Simulation summary

| Crystal | Symmetry | Functional | Remark | Result |
|---|---|---|---|---|
| rhombohedral W2MoSi5C8 | R3m, rhombohedral | PET-OMAD-S (machine-learned potential) | - | unit-cell volume (hexagonal axes) 537.5 Å³; number of atoms in the cell 48; volume per atom 11.20 Å³ |
| rhombohedral K3Np3SnS8 (potassium neptunium tin sulfide) | R-3m, rhombohedral | r2SCAN+rVV10 | - | unit-cell volume (hexagonal axes, Z = 3) 1256 Å³ |
| Lu2C3N6 | C2/m | r2SCAN meta-GGA | - | unit-cell volume (22 atoms) 266.1 Å³ |
| orthorhombic intermetallic MnZn5 | Cmmm, orthorhombic | r2SCAN meta-GGA | - | unit-cell volume (Z = 2) 167.8 Å³ |
| rhombohedral Zr3Te2Se | R32, rhombohedral | PET-OMAD-S (machine-learned potential) | - | unit-cell volume (hexagonal axes, 18 atoms) 398.6 Å³; volume per atom 22.14 Å³ |
| Y3ZrO | Pm-3m | PET-OMAD-S (machine-learned potential) | - | unit-cell volume (Z = 1) 109.5 Å³ |
| orthorhombic PbFe2S3 (lead iron sulfide) | Cmcm, orthorhombic | SevenNet-0 (machine-learned potential) | doubtful: it relaxed to a cell whose proportions differ from the given one's by over 8% | unit-cell volume 504.9 Å³; number of atoms in the cell 24 |
| BaMnWO6 | P312 | HSE06 hybrid DFT | - | unit-cell volume 129.2 Å³; number of atoms in the cell 9 |
| orthorhombic intermetallic BaZnHgGa2 | Imm2, orthorhombic | GGA-PBEsol | - | unit-cell volume 227.9 Å³; number of atoms in the cell 10; volume per atom 22.79 Å³ |
| monoclinic Tl2Ga2Se3S | C2/c, monoclinic | r2SCAN meta-GGA | - | unit-cell volume 1788 Å³; number of formula units Z 8 |
| rhombohedral YCu31O48 (yttrium copper oxide) | R3, rhombohedral | r2SCAN+U | - | unit-cell volume (hexagonal axes, Z = 3) 2294 Å³; volume per atom 9.560 Å³ |
| cubic CaTe2 (calcium telluride) | Pa-3, cubic | r2SCAN+rVV10 | - | unit-cell volume (Z = 4) 425.6 Å³ |
| Cd3Mg3S2Te4 | Pm | r2SCAN meta-GGA | - | unit-cell volume (Z = 1) 368.5 Å³ |
| monoclinic Mg3Cd2Zn3O8 (magnesium cadmium zinc oxide) | Cm, monoclinic | GGA-PBEsol | - | unit-cell volume 412.5 Å³; number of formula units Z 2; volume per atom 12.89 Å³ |
| cubic La3YSe6 (lanthanum yttrium selenide) | Ia-3, cubic | r2SCAN meta-GGA | - | unit-cell volume 2621 Å³; number of formula units Z 8 |
| monoclinic Sn2SSe3 | Cm, monoclinic | rVV10 | - | unit-cell volume 383.7 Å³; number of formula units Z 2 |